Simulation summary

## PoSe2 (P-3m1, trigonal), temperature: 300, bands: hse06, carriers: electrons, doping: 19
r2SCAN's bands fitted to HSE06's (with spin-orbit coupling) results
band gap of the bands used, in HSE06 with spin-orbit coupling: 0.16 eV

## GaBi3S6 (Cmc2_1, orthorhombic)
r2SCAN's bands fitted to HSE06's (with spin-orbit coupling) results
band gap of the bands used, in HSE06 with spin-orbit coupling: 1.52 eV

## Ga2Te5 (P2_1/c, monoclinic)
r2SCAN's bands fitted to HSE06's (with spin-orbit coupling) results
band gap of the bands used, in HSE06 with spin-orbit coupling: 1.19 eV

## IrSbTe (P2_13, cubic), temperature: 900, bands: hse06, carriers: holes, doping: 19
r2SCAN's bands fitted to HSE06's (with spin-orbit coupling) results
band gap of the bands used, in HSE06 with spin-orbit coupling: 1.22 eV

## β-As2Te3 (R-3m, rhombohedral), temperature: 300, bands: hse06, carriers: holes, doping: 19
r2SCAN's bands fitted to HSE06's (with spin-orbit coupling) results
band gap of the bands used, in HSE06 with spin-orbit coupling: 0.38 eV

## BePo (P6_3mc, hexagonal), temperature: 900, bands: hse06, carriers: electrons, doping: 19
r2SCAN's bands fitted to HSE06's (with spin-orbit coupling) results
band gap of the bands used, in HSE06 with spin-orbit coupling: 1.52 eV

## chalcopyrite SnMgSb2, temperature: 600, bands: hse06, carriers: electrons, doping: 19
r2SCAN's bands fitted to HSE06's (with spin-orbit coupling) results
band gap of the bands used, in HSE06 with spin-orbit coupling: 0.85 eV

## SnHgRa2 (Fm-3m, cubic), temperature: 600, bands: hse06, carriers: holes, doping: 19
r2SCAN's bands fitted to HSE06's (with spin-orbit coupling) results
band gap of the bands used, in HSE06 with spin-orbit coupling: 0.28 eV

## Ni2In2O7 (Fd-3m), temperature: 900, bands: hse06, carriers: electrons, doping: 19
r2SCAN's bands fitted to HSE06's (with spin-orbit coupling) results
band gap of the bands used, in HSE06 with spin-orbit coupling: 2.33 eV

## Mg2YBaLi3Sb4 (P3m1, trigonal), temperature: 600, bands: hse06, carriers: electrons, doping: 19
r2SCAN's bands fitted to HSE06's (with spin-orbit coupling) results
band gap of the bands used, in HSE06 with spin-orbit coupling: 0.52 eV

## AgNa2Sb (Cmcm, orthorhombic), temperature: 600, bands: hse06, carriers: electrons, doping: 19
r2SCAN's bands fitted to HSE06's (with spin-orbit coupling) results
band gap of the bands used, in HSE06 with spin-orbit coupling: 0.99 eV

## chalcopyrite InCuTe2
r2SCAN's bands fitted to HSE06's (with spin-orbit coupling) results
band gap of the bands used, in HSE06 with spin-orbit coupling: 0.81 eV